Simulation summary

CuSb5S8 (space group P-1) by r²SCAN+rVV10 -> volume of the conventional unit cell (Z = 2) 664.4 Å³, volume per atom 23.73 Å³
CdHOF (space group Pmn21) by DFT-r2SCAN -> volume of the conventional unit cell (Z = 2) 92.02 Å³
CdNa2S2 (space group P3221) by r²SCAN+rVV10 -> volume of the conventional unit cell (Z = 3) 340.4 Å³
T′-lanthanum cuprate (space group I4/mmm) by DFT-r2SCAN -> volume of the conventional unit cell (14 atoms) 200.7 Å³
In5P2As3 (space group C2) by DFT-HSE06 -> volume of the conventional unit cell 546.4 Å³, number of formula units Z 2
Ru3TiC (space group Pm-3m) by SOGGA -> volume of the conventional unit cell 62.54 Å³, number of atoms in the cell 5
lithium cyanamide (space group I4/mmm) by PET-OMat-S (machine-learned potential) -> volume of the conventional unit cell (10 atoms) 119.2 Å³
Cd3MgBa4 (space group Im-3m) by DFT-r2SCAN -> volume of the conventional unit cell 621.4 Å³, number of formula units Z 2, volume per atom 38.84 Å³
Sr2TeSeO6 (space group Pm) by DFT-PBEsol -> volume of the conventional unit cell (10 atoms) 157.1 Å³
ReHfSr2O6 (space group P-62c) by DFT-r2SCAN -> volume of the conventional unit cell (Z = 4) 534.0 Å³, volume per atom 13.35 Å³
PtCuK2O4 (space group Cmmm) by DFT-r2SCAN -> volume of the conventional unit cell 218.9 Å³, number of formula units Z 2
Na2KCsTe2 (space group P4mm) by PET-OMat-S (machine-learned potential) -> volume of the conventional unit cell (6 atoms) 234.2 Å³
WIrO5 (space group Amm2) by PET-OMat-S (machine-learned potential) -> volume of the conventional unit cell (Z = 2) 190.7 Å³
Ga4Cu2Te7 (space group C2) by r²SCAN+rVV10 -> volume of the conventional unit cell (Z = 2) 740.7 Å³
In2Se5 (space group C2/m) by r²SCAN+rVV10 -> volume of the conventional unit cell 381.4 Å³, number of atoms in the cell 14, volume per atom 27.24 Å³
CrCd4In7Sn4As16 (space group I-4) by r²SCANh -> volume of the conventional unit cell (Z = 2) 1780 Å³